Calculated properties

We ran LDA on SrCa2N2 (#164) and found that its cell volume V is 87.36 Å³ and its number of atoms in the cell is 5.